Computed values

| crystal | symmetry | system | method | remark | result |
|---|---|---|---|---|---|
| Bi2OF4 | C2/c | electrons | HSE06 + SOC | - | S (300 K, doping 1e+18 cm⁻³) -616 μV K⁻¹; S (300 K, doping 1e+19 cm⁻³) -418 μV K⁻¹; S (300 K, doping 1e+20 cm⁻³) -228 μV K⁻¹; S (300 K, doping 1e+21 cm⁻³) -69 μV K⁻¹ |
| monoclinic Cl2HgO2Pb2 | C2/m, monoclinic | electron carriers | r²SCAN + SOC | - | S (300 K, doping 1e+18 cm⁻³) -480 μV K⁻¹; S (300 K, doping 1e+19 cm⁻³) -291 μV K⁻¹; S (300 K, doping 1e+20 cm⁻³) -141 μV K⁻¹; S (300 K, doping 1e+21 cm⁻³) -44 μV K⁻¹ |
| YAB (YAl3(BO3)4) | R32 | electrons | HSE06 + SOC | - | S (300 K, doping 1e+18 cm⁻³) -704 μV K⁻¹; S (300 K, doping 1e+19 cm⁻³) -506 μV K⁻¹; S (300 K, doping 1e+20 cm⁻³) -309 μV K⁻¹; S (300 K, doping 1e+21 cm⁻³) -122 μV K⁻¹ |
| monoclinic Ca2O8Zr3 | C2/m, monoclinic | electron carriers | HSE06 + SOC | - | S (300 K, doping 1e+18 cm⁻³) -521 μV K⁻¹; S (300 K, doping 1e+19 cm⁻³) -325 μV K⁻¹; S (300 K, doping 1e+20 cm⁻³) -147 μV K⁻¹; S (300 K, doping 1e+21 cm⁻³) -45 μV K⁻¹ |
| orthorhombic AsMgSbSr2 | Cmc21, orthorhombic | electron carriers | HSE06 + SOC | - | S (300 K, doping 1e+18 cm⁻³) -406 μV K⁻¹; S (300 K, doping 1e+19 cm⁻³) -219 μV K⁻¹; S (300 K, doping 1e+20 cm⁻³) -79 μV K⁻¹; S (300 K, doping 1e+21 cm⁻³) -31 μV K⁻¹ |
| CdZnSe2 | R3m | electrons | HSE06 + SOC | - | S (300 K, doping 1e+18 cm⁻³) -230 μV K⁻¹; S (300 K, doping 1e+19 cm⁻³) -80 μV K⁻¹; S (300 K, doping 1e+20 cm⁻³) -22 μV K⁻¹ |
| rhombohedral Ba2LaO6Ta | R-3, rhombohedral | electron carriers | HSE06 + SOC | - | S (300 K, doping 1e+18 cm⁻³) -565 μV K⁻¹; S (300 K, doping 1e+19 cm⁻³) -375 μV K⁻¹; S (300 K, doping 1e+20 cm⁻³) -231 μV K⁻¹; S (300 K, doping 1e+21 cm⁻³) -90 μV K⁻¹ |
| gamma-N4Sn3 | - | electron carriers | HSE06 + SOC | - | S (300 K, doping 1e+18 cm⁻³) -241 μV K⁻¹; S (300 K, doping 1e+19 cm⁻³) -86 μV K⁻¹; S (300 K, doping 1e+20 cm⁻³) -22 μV K⁻¹ |
| orthorhombic Ag5PS4Te2 | Amm2, orthorhombic | electron carriers | HSE06 + SOC | - | S (300 K, doping 1e+18 cm⁻³) -133 μV K⁻¹; S (300 K, doping 1e+19 cm⁻³) -258 μV K⁻¹; S (300 K, doping 1e+20 cm⁻³) -110 μV K⁻¹; S (300 K, doping 1e+21 cm⁻³) 1 μV K⁻¹ |
| monoclinic O3S | P21/c, monoclinic | p-type transport | HSE06 + SOC | - | S (300 K, doping 1e+18 cm⁻³) 682 μV K⁻¹; S (300 K, doping 1e+19 cm⁻³) 484 μV K⁻¹; S (300 K, doping 1e+20 cm⁻³) 290 μV K⁻¹; S (300 K, doping 1e+21 cm⁻³) 119 μV K⁻¹ |
| rhombohedral BiS2Tl | R-3m, rhombohedral | p-type transport | HSE06 + SOC | - | S (300 K, doping 1e+18 cm⁻³) 246 μV K⁻¹; S (300 K, doping 1e+19 cm⁻³) 102 μV K⁻¹; S (300 K, doping 1e+20 cm⁻³) 73 μV K⁻¹ |
| Ba3W2O9 | R-3m | electrons | r²SCAN + SOC | - | S (300 K, doping 1e+18 cm⁻³) -521 μV K⁻¹; S (300 K, doping 1e+19 cm⁻³) -326 μV K⁻¹; S (300 K, doping 1e+20 cm⁻³) -151 μV K⁻¹; S (300 K, doping 1e+21 cm⁻³) -40 μV K⁻¹ |
| monoclinic MoO6Sr3 | P21/c, monoclinic | electron carriers | r²SCAN + SOC | - | S (300 K, doping 1e+18 cm⁻³) -561 μV K⁻¹; S (300 K, doping 1e+19 cm⁻³) -366 μV K⁻¹; S (300 K, doping 1e+20 cm⁻³) -197 μV K⁻¹; S (300 K, doping 1e+21 cm⁻³) -82 μV K⁻¹ |
| Ba4TeSe3 | Pmmm | electrons | r²SCAN + SOC | - | S (300 K, doping 1e+18 cm⁻³) -496 μV K⁻¹; S (300 K, doping 1e+19 cm⁻³) -301 μV K⁻¹; S (300 K, doping 1e+20 cm⁻³) -125 μV K⁻¹; S (300 K, doping 1e+21 cm⁻³) -32 μV K⁻¹ |
| rhombohedral Cl3Sc | R-3, rhombohedral | electron carriers | r²SCAN + SOC | The electrons are so heavy that they may hop rather than move in bands, which the calculation assumes | S (300 K, doping 1e+18 cm⁻³) -808 μV K⁻¹; S (300 K, doping 1e+19 cm⁻³) -610 μV K⁻¹; S (300 K, doping 1e+20 cm⁻³) -411 μV K⁻¹; S (300 K, doping 1e+21 cm⁻³) -213 μV K⁻¹ |
| monoclinic B2Ba2S6Sr | C2/m, monoclinic | p-type transport | r²SCAN + SOC | - | S (300 K, doping 1e+18 cm⁻³) 571 μV K⁻¹; S (300 K, doping 1e+19 cm⁻³) 374 μV K⁻¹; S (300 K, doping 1e+20 cm⁻³) 184 μV K⁻¹; S (300 K, doping 1e+21 cm⁻³) 56 μV K⁻¹ |
| cubic MgO2 | Pa-3, cubic | electron carriers | HSE06 + SOC | - | S (300 K, doping 1e+18 cm⁻³) -809 μV K⁻¹; S (300 K, doping 1e+19 cm⁻³) -611 μV K⁻¹; S (300 K, doping 1e+20 cm⁻³) -413 μV K⁻¹; S (300 K, doping 1e+21 cm⁻³) -219 μV K⁻¹ |
| huntite-type Al3B4ErO12 | - | electron carriers | r²SCAN + SOC | - | S (300 K, doping 1e+18 cm⁻³) -699 μV K⁻¹; S (300 K, doping 1e+19 cm⁻³) -501 μV K⁻¹; S (300 K, doping 1e+20 cm⁻³) -305 μV K⁻¹; S (300 K, doping 1e+21 cm⁻³) -122 μV K⁻¹ |
| monoclinic AsCa3P | P21/c, monoclinic | electron carriers | HSE06 + SOC | - | S (300 K, doping 1e+21 cm⁻³) -57 μV K⁻¹ |
| orthorhombic Ca2GeS3 | Immm, orthorhombic | electron carriers | r²SCAN + SOC | - | S (300 K, doping 1e+18 cm⁻³) -518 μV K⁻¹; S (300 K, doping 1e+19 cm⁻³) -322 μV K⁻¹; S (300 K, doping 1e+20 cm⁻³) -137 μV K⁻¹; S (300 K, doping 1e+21 cm⁻³) -42 μV K⁻¹ |
| rhombohedral Te | R-3, rhombohedral | electron carriers | r²SCAN + SOC | The undoped crystal's own electrons and holes change the coefficient by 10 μV/K or more up to 10¹⁸ per cm³ at 600 K and up to 10²⁰ at 900 K, and the second set's often at heavier doping and lower temperature too. Those values, of which some even have their sign reversed, hang on the gap, and on giving electrons and holes the same relaxation time. r2SCAN usually makes a gap too narrow. HSE06 gives these bands a gap of 0.77 eV | S (300 K, doping 1e+18 cm⁻³) -510 μV K⁻¹; S (300 K, doping 1e+19 cm⁻³) -318 μV K⁻¹; S (300 K, doping 1e+20 cm⁻³) -165 μV K⁻¹; S (300 K, doping 1e+21 cm⁻³) -72 μV K⁻¹ |
| orthorhombic AsKLi2 | Pmmn, orthorhombic | electron carriers | HSE06 + SOC | - | S (300 K, doping 1e+18 cm⁻³) -321 μV K⁻¹; S (300 K, doping 1e+19 cm⁻³) -143 μV K⁻¹; S (300 K, doping 1e+20 cm⁻³) -41 μV K⁻¹ |
| hexagonal AsLaPd | P63/mmc, hexagonal | electron carriers | r²SCAN + SOC | The undoped crystal's own electrons and holes change the coefficient by 10 μV/K or more up to 10²¹ per cm³ at 300 K, up to 10²¹ at 600 K and up to 10²¹ at 900 K, and the second set's often at heavier doping and lower temperature too. Those values, of which some even have their sign reversed, hang on the overlap, and on giving electrons and holes the same relaxation time. r2SCAN can close a real gap. HSE06 gives these bands no gap | S (300 K, doping 1e+19 cm⁻³) -9 μV K⁻¹; S (300 K, doping 1e+20 cm⁻³) -16 μV K⁻¹; S (300 K, doping 1e+21 cm⁻³) -44 μV K⁻¹ |
| hexagonal Y2O2S | P-3m1 | electrons | r²SCAN + SOC | - | S (300 K, doping 1e+18 cm⁻³) -505 μV K⁻¹; S (300 K, doping 1e+19 cm⁻³) -309 μV K⁻¹; S (300 K, doping 1e+20 cm⁻³) -132 μV K⁻¹; S (300 K, doping 1e+21 cm⁻³) -38 μV K⁻¹ |
| B20 PtAl | P213 | holes | r²SCAN + SOC | The undoped crystal's own electrons and holes change the coefficient by 10 μV/K or more up to 10²¹ per cm³ at 300 K, up to 10²¹ at 600 K and up to 10²¹ at 900 K, and the second set's often at heavier doping and lower temperature too. Those values hang on the overlap, and on giving electrons and holes the same relaxation time. HSE06 gives these bands no gap | S (300 K, doping 1e+18 cm⁻³) 20 μV K⁻¹; S (300 K, doping 1e+19 cm⁻³) 20 μV K⁻¹; S (300 K, doping 1e+20 cm⁻³) 21 μV K⁻¹; S (300 K, doping 1e+21 cm⁻³) 26 μV K⁻¹ |
| monoclinic B2Cu2S3Se | C2, monoclinic | electron carriers | r²SCAN + SOC | - | S (300 K, doping 1e+18 cm⁻³) -398 μV K⁻¹; S (300 K, doping 1e+19 cm⁻³) -210 μV K⁻¹; S (300 K, doping 1e+20 cm⁻³) -91 μV K⁻¹; S (300 K, doping 1e+21 cm⁻³) -37 μV K⁻¹ |
| La2MoO6 | I41/acd | holes | r²SCAN + SOC | - | S (300 K, doping 1e+18 cm⁻³) 757 μV K⁻¹; S (300 K, doping 1e+19 cm⁻³) 559 μV K⁻¹; S (300 K, doping 1e+20 cm⁻³) 361 μV K⁻¹; S (300 K, doping 1e+21 cm⁻³) 168 μV K⁻¹ |
| monoclinic InNbO4 | P2/c, monoclinic | p-type transport | r²SCAN + SOC | - | S (300 K, doping 1e+18 cm⁻³) 701 μV K⁻¹; S (300 K, doping 1e+19 cm⁻³) 504 μV K⁻¹; S (300 K, doping 1e+20 cm⁻³) 312 μV K⁻¹; S (300 K, doping 1e+21 cm⁻³) 155 μV K⁻¹ |
| rhombohedral BRbS2 | R-3c, rhombohedral | electron carriers | HSE06 + SOC | - | S (300 K, doping 1e+18 cm⁻³) -706 μV K⁻¹; S (300 K, doping 1e+19 cm⁻³) -508 μV K⁻¹; S (300 K, doping 1e+20 cm⁻³) -309 μV K⁻¹; S (300 K, doping 1e+21 cm⁻³) -110 μV K⁻¹ |
| orthorhombic Li5N4Re | Pmmn, orthorhombic | p-type transport | r²SCAN + SOC | - | S (300 K, doping 1e+18 cm⁻³) 674 μV K⁻¹; S (300 K, doping 1e+19 cm⁻³) 477 μV K⁻¹; S (300 K, doping 1e+20 cm⁻³) 291 μV K⁻¹; S (300 K, doping 1e+21 cm⁻³) 134 μV K⁻¹ |
| triclinic BaFSbSe2 | P-1, triclinic | p-type transport | r²SCAN + SOC | The undoped crystal's own electrons and holes change the coefficient by 10 μV/K or more up to 10¹⁸ per cm³ at 900 K, and the second set's often at heavier doping and lower temperature too. Those values hang on the gap, and on giving electrons and holes the same relaxation time. r2SCAN usually makes a gap too narrow. HSE06 gives these bands a gap of 1.77 eV | S (300 K, doping 1e+18 cm⁻³) 691 μV K⁻¹; S (300 K, doping 1e+19 cm⁻³) 492 μV K⁻¹; S (300 K, doping 1e+20 cm⁻³) 294 μV K⁻¹; S (300 K, doping 1e+21 cm⁻³) 98 μV K⁻¹ |
| monoclinic B2S6Sr3 | C2/c, monoclinic | p-type transport | r²SCAN + SOC | - | S (300 K, doping 1e+18 cm⁻³) 644 μV K⁻¹; S (300 K, doping 1e+19 cm⁻³) 446 μV K⁻¹; S (300 K, doping 1e+20 cm⁻³) 247 μV K⁻¹; S (300 K, doping 1e+21 cm⁻³) 58 μV K⁻¹ |